Computed values

- olivine-type Cd2GeO4 (Pnma): BEEF-vdW formation energy -1.4 eV atom⁻¹
- V₁₂NbIrTi₄Sr₆O₄₈ (#2), gap: G0W0, wavelength: 589, thickness: 500: r2SCAN with independent particles and G0W0's gap, at long wavelengths independent-particle refractive index in the long-wavelength limit 2.10, independent-particle birefringence Δn in the long-wavelength limit 0.053
- TcK₆F₁₂ (#2): r2SCAN shifted to the HSE06 gap calculated E_onset − E_g 0.00 eV, energy at which direct absorption first reaches 10 per micrometre 1.50 eV, direct absorption coefficient at 589 nm 0.29 per μm, ideal solar cell efficiency for a 0.5 μm thick absorber with direct absorption only 22.0 %
- Rh₂NiPa (#123): r²SCAN DOS at E_F with SOC 0.71 per eV per atom